First-principles data

trigonal Li2CaO2 (#164) / PBEsol / cell volume V (Z = 1) 51.88 Å³
tetragonal TaMoN (#129) / PBEsol / unit cell volume 72.99 Å³ / number of formula units Z 2
orthorhombic Sc2Cu2Al (#71) / HSE06 / cell volume V 174.5 Å³ / number of atoms in the cell 10
cubic CaLaZn4 (#216) / r2SCAN / cell volume V 487.9 Å³ / number of atoms in the cell 24
zircon-type HfSiO4 / MACE-MPA-0 (machine-learned potential) / cell volume V 264.1 Å³ / number of atoms in the cell 24
scheelite-type KIO4 / HSE06 / volume of the conventional unit cell 429.8 Å³ / number of atoms in the cell 24 / volume per atom 17.91 Å³
monoclinic Rb2SnTe4 (#14) / r2SCAN+rVV10 / volume of the unit cell (Z = 4) 1152 Å³
rhombohedral Sc3Rh4Al (#166) / r2SCAN / volume of the conventional unit cell (hexagonal axes, 24 atoms) 375.8 Å³ / volume per atom 15.66 Å³
gamma-InSe (#160) / vdW-DF3-opt2 / unit cell volume (hexagonal axes, 12 atoms) 354.2 Å³ / volume per atom 29.52 Å³
tetragonal Ca2Y6Ga3Si (#107) / r2SCAN / cell volume (Z = 2) 661.1 Å³
tetragonal PdCd8In15Ge8As32 (#82) / r2SCAN+rVV10 / unit cell volume (Z = 2) 3370 Å³
rock-salt GeS (#225) / LDA / volume of the conventional unit cell (Z = 4) 147.9 Å³
trigonal Nb2MoO6 (#162) / MACE-MPA-0 (machine-learned potential) / unit-cell volume (Z = 1) 112.3 Å³
C15 LuFe2 (#227) / HSEsol / cell volume (Z = 8) 392.9 Å³ / volume per atom 16.37 Å³
stannite-type Cu2CoSnS4 / HSEsol / unit cell volume 307.0 Å³ / number of atoms in the cell 16 / volume per atom 19.19 Å³
CoB2PbO6 (R-3) / r2SCAN / unit cell volume (hexagonal axes, 30 atoms) 305.2 Å³ / volume per atom 10.17 Å³